DFT results

CsCuSSe2Th (130) in No. 63; r2SCAN meta-GGA; surface energy 0.4 J/m²
FeRu (221) in No. 221; r2SCAN meta-GGA; surface energy 2.9 J/m²
Ag4Al4Sc3 (110) in No. 71; r2SCAN meta-GGA; surface energy 1.3 J/m²
ordered Hf0.875Ti0.125O2 (001) in No. 1; r2SCAN meta-GGA; surface energy 1.5 J/m²
Al2Te3 (010) in No. 9, thickness t = 19.0 Å; GGA-PBEsol; surface energy 0.4 J/m²
ScHfZn2 in P4/mmm, (110) surface, 9.2 Å film; optB88-vdW (remark: doubtful: it includes the strain energy of another functional's geometry); surface energy 1.7 J/m²
YPdBi2 in P4/nmm, (101) surface, 8.2 Å film; DFT-LDA (remark: doubtful: it includes the strain energy of another functional's geometry); surface energy 0.9 J/m²
C2Hf3O (10-2) in No. 12; r2SCAN meta-GGA; surface energy 1.9 J/m²
pyrochlore Ca2O7Ru2 (111); r2SCAN meta-GGA (remark: may be polar); surface energy 1.2 J/m²
AlF9Hg3Sn2 (011) in No. 12; r2SCAN meta-GGA (remark: perhaps lowered by a distortion); surface energy 0.2 J/m²